monoclinic Zn4AuPt (C2/m) | r2SCAN | minimum Pt–Zn interatomic distance: 2.55 Å | minimum Au–Zn interatomic distance: 2.63 Å
orthorhombic TaZn2N3 (Cmc21) | r2SCAN | minimum Ta–N interatomic distance: 1.91 Å | minimum Zn–N interatomic distance: 2.01 Å
monoclinic IrSn3S8 (C2/m) | r2SCAN+rVV10 | minimum Ir–S interatomic distance: 2.37 Å | minimum Sn–S interatomic distance: 2.56 Å
triclinic C12H15N3O (P-1) | r2SCAN+rVV10 | minimum H–N interatomic distance: 1.01 Å | minimum C–H interatomic distance: 1.08 Å | minimum C–O interatomic distance: 1.24 Å | minimum C–N interatomic distance: 1.29 Å | smallest carbon–carbon separation d_min: 1.39 Å
Rb3MnO4 (C2) | r2SCAN+U | minimum Mn–O interatomic distance: 1.69 Å | minimum Rb–O interatomic distance: 2.64 Å
Sr3CeS7 (Imm2) | r2SCAN+rVV10 | smallest sulfur–sulfur separation d_min: 2.08 Å | minimum Ce–S interatomic distance: 2.74 Å | minimum Sr–S interatomic distance: 3.03 Å
spinel cobalt rhodite | r2SCAN+U | minimum Co–O interatomic distance: 1.99 Å | minimum Rh–O interatomic distance: 2.05 Å
tetragonal CoCrV (P4/nmm) | r2SCAN | minimum V–Co interatomic distance: 2.46 Å | smallest chromium–chromium separation d_min: 2.51 Å